TaCoZn2 in Fm-3m; r2SCAN, for the best-conducting or the mean polarisation (remark: above a zero of ε1 at 0.72 eV that is too damped to count); energy of the lowest-lying plasmon mode for the most conducting or the mean polarization 16.78 eV
ZrCu2Ge2 (zirconium copper germanide) in I4/mmm; r²SCAN; resistivity × MFP, worst axis 19.3 ×10⁻¹⁶ Ω m²
Sc4In3Ga intermetallic in P4/mmm; r²SCAN; plasma frequency 3.58 eV; Fermi velocity v_F (rms) 4.32 ×10⁵ m/s; ρ_0λ product 18.1 ×10⁻¹⁶ Ω m²; minimum plasma frequency 3.18 eV; largest principal value of ω_p 3.76 eV; resistivity × MFP along the best axis 16.2 ×10⁻¹⁶ Ω m²
C8H7NO2 in P21; r2SCAN+rVV10; nearest-neighbour H–N distance 1.02 Å; nearest-neighbour C–H distance 1.08 Å; nearest-neighbour C–O distance 1.23 Å; nearest-neighbour C–N distance 1.35 Å; distance between nearest carbon atoms 1.37 Å